| Compound | Symmetry | Method | Remark | Result |
|---|---|---|---|---|
| BaP3 | C2/m | r2SCAN + SOC | The undoped crystal's own electrons and holes change the coefficient by 10 μV/K or more up to 10¹⁸ per cm³ at 600 K and up to 10¹⁹ at 900 K, and the second set's often at heavier doping and lower temperature too. Those values, of which some even have their sign reversed, hang on the gap, and on giving electrons and holes the same relaxation time. r2SCAN usually makes a gap too narrow. HSE06 gives these bands a gap of 1.16 eV | undoped carriers of each sign (600 K) 6.3e+16 per cm³; undoped carriers of each sign (900 K) 1.6e+18 per cm³ |
| HgCdOSe | Pca21 | r2SCAN + SOC | The undoped crystal's own electrons and holes change the coefficient by 10 μV/K or more up to 10²⁰ per cm³ at 300 K, up to 10²¹ at 600 K and up to 10²¹ at 900 K, and the second set's often at heavier doping and lower temperature too. Those values, of which some even have their sign reversed, hang on the overlap, and on giving electrons and holes the same relaxation time. r2SCAN can close a real gap. HSE06 gives these bands a gap of 0.16 eV | undoped carriers of each sign (300 K) 7.9e+18 per cm³; undoped carriers of each sign (600 K) 1.9e+19 per cm³; undoped carriers of each sign (900 K) 3.5e+19 per cm³ |
| BaPdS2 | Cmcm | r2SCAN + SOC | The undoped crystal's own electrons and holes change the coefficient by 10 μV/K or more up to 10¹⁸ per cm³ at 300 K, up to 10¹⁹ at 600 K and up to 10²⁰ at 900 K, and the second set's often at heavier doping and lower temperature too. Those values, of which some even have their sign reversed, hang on the gap, and on giving electrons and holes the same relaxation time. r2SCAN usually makes a gap too narrow. HSE06 gives these bands a gap of 1.19 eV | undoped carriers of each sign (300 K) 9.4e+16 per cm³; undoped carriers of each sign (600 K) 6.3e+18 per cm³; undoped carriers of each sign (900 K) 3.6e+19 per cm³ |
| BaYCuTeSe2 | Cmcm | HSE06 + SOC | - | undoped carriers of each sign (600 K) 9.8e+13 per cm³; undoped carriers of each sign (900 K) 1.4e+16 per cm³ |
| orthorhombic NiTa2Se5 | - | r2SCAN + SOC | The undoped crystal's own electrons and holes change the coefficient by 10 μV/K or more up to 10²⁰ per cm³ at 300 K, up to 10²¹ at 600 K and up to 10²¹ at 900 K, and the second set's often at heavier doping and lower temperature too. Those values, of which some even have their sign reversed, hang on the overlap, and on giving electrons and holes the same relaxation time. r2SCAN can close a real gap | undoped carriers of each sign (300 K) 1.7e+20 per cm³; undoped carriers of each sign (600 K) 3e+20 per cm³; undoped carriers of each sign (900 K) 4.3e+20 per cm³ |
| In2Ag2Te3S | C2, No. 5 | r2SCAN + SOC | The undoped crystal's own electrons and holes change the coefficient by 10 μV/K or more up to 10¹⁸ per cm³ at 600 K and up to 10¹⁹ at 900 K, and the second set's often at heavier doping and lower temperature too. Those values, of which some even have their sign reversed, hang on the gap, and on giving electrons and holes the same relaxation time. r2SCAN usually makes a gap too narrow. HSE06 gives these bands a gap of 0.94 eV | undoped carriers of each sign (300 K) 1e+14 per cm³; undoped carriers of each sign (600 K) 6e+16 per cm³; undoped carriers of each sign (900 K) 7.4e+17 per cm³ |
| Bi4RuI2 | I4/m, No. 87 | r2SCAN + SOC | The undoped crystal's own electrons and holes change the coefficient by 10 μV/K or more up to 10¹⁹ per cm³ at 600 K and up to 10²⁰ at 900 K, and the second set's often at heavier doping and lower temperature too. Those values, of which some even have their sign reversed, hang on the gap, and on giving electrons and holes the same relaxation time. r2SCAN usually makes a gap too narrow. HSE06 gives these bands a gap of 0.83 eV | undoped carriers of each sign (600 K) 9.3e+17 per cm³; undoped carriers of each sign (900 K) 1.2e+19 per cm³ |
| TlScSe2 | R-3m | HSE06 + SOC | - | undoped carriers of each sign (600 K) 9.3e+15 per cm³; undoped carriers of each sign (900 K) 3e+17 per cm³ |
| AgCaSb | Pnma, No. 62 | r2SCAN + SOC | The undoped crystal's own electrons and holes change the coefficient by 10 μV/K or more up to 10¹⁸ per cm³ at 300 K, up to 10¹⁹ at 600 K and up to 10¹⁹ at 900 K, and the second set's often at heavier doping and lower temperature too. Those values hang on the gap, and on giving electrons and holes the same relaxation time. r2SCAN usually makes a gap too narrow. HSE06 gives these bands a gap of 0.33 eV | undoped carriers of each sign (300 K) 9e+17 per cm³; undoped carriers of each sign (600 K) 7.1e+18 per cm³; undoped carriers of each sign (900 K) 2e+19 per cm³ |
| Pt3Sb | I4/mmm | HSE06 + SOC | - | undoped carriers of each sign (300 K) 9.7e+20 per cm³; undoped carriers of each sign (600 K) 9.9e+20 per cm³; undoped carriers of each sign (900 K) 1e+21 per cm³ |
| 2H-Ge | - | r2SCAN + SOC | The undoped crystal's own electrons and holes change the coefficient by 10 μV/K or more up to 10¹⁹ per cm³ at 300 K, up to 10¹⁹ at 600 K and up to 10²⁰ at 900 K, and the second set's often at heavier doping and lower temperature too. Those values, of which some even have their sign reversed, hang on the gap, and on giving electrons and holes the same relaxation time. r2SCAN can close a real gap. HSE06 gives these bands a gap of 0.29 eV | undoped carriers of each sign (300 K) 1.5e+18 per cm³; undoped carriers of each sign (600 K) 6.3e+18 per cm³; undoped carriers of each sign (900 K) 1.7e+19 per cm³ |
| TlSe-type GaInSe2 | I4/mcm, No. 140 | r2SCAN + SOC | The undoped crystal's own electrons and holes change the coefficient by 10 μV/K or more up to 10²⁰ per cm³ at 300 K, up to 10²⁰ at 600 K and up to 10²⁰ at 900 K, and the second set's often at heavier doping and lower temperature too. Those values hang on the overlap, and on giving electrons and holes the same relaxation time. r2SCAN can close a real gap. HSE06 gives these bands a gap of 0.10 eV | undoped carriers of each sign (300 K) 2.6e+19 per cm³; undoped carriers of each sign (600 K) 4.6e+19 per cm³; undoped carriers of each sign (900 K) 7.2e+19 per cm³ |
| SrLiAs | Pnma, No. 62 | r2SCAN + SOC | - | undoped carriers of each sign (900 K) 9.2e+15 per cm³ |
| Ga5AgSe4S4 | P-42m, No. 111 | r2SCAN + SOC | The undoped crystal's own electrons and holes change the coefficient by 10 μV/K or more up to 10¹⁸ per cm³ at 900 K, and the second set's often at heavier doping and lower temperature too. Those values hang on the gap, and on giving electrons and holes the same relaxation time. r2SCAN usually makes a gap too narrow. HSE06 gives these bands a gap of 1.49 eV | undoped carriers of each sign (600 K) 5.9e+15 per cm³; undoped carriers of each sign (900 K) 2.3e+17 per cm³ |
| HgCd3S4 | P-43m | r2SCAN + SOC | The undoped crystal's own electrons and holes change the coefficient by 10 μV/K or more up to 10¹⁸ per cm³ at 900 K, and the second set's often at heavier doping and lower temperature too. Those values hang on the gap, and on giving electrons and holes the same relaxation time. r2SCAN usually makes a gap too narrow. HSE06 gives these bands a gap of 1.65 eV | undoped carriers of each sign (600 K) 8.3e+14 per cm³; undoped carriers of each sign (900 K) 5.3e+16 per cm³ |
| filled skutterudite Os4ThAs12 | - | r2SCAN + SOC | The undoped crystal's own electrons and holes change the coefficient by 10 μV/K or more up to 10¹⁸ per cm³ at 600 K and up to 10¹⁹ at 900 K, and the second set's often at heavier doping and lower temperature too. Those values hang on the gap, and on giving electrons and holes the same relaxation time. r2SCAN usually makes a gap too narrow. HSE06 gives these bands a gap of 0.65 eV | undoped carriers of each sign (300 K) 1.3e+15 per cm³; undoped carriers of each sign (600 K) 6.6e+17 per cm³; undoped carriers of each sign (900 K) 7.1e+18 per cm³ |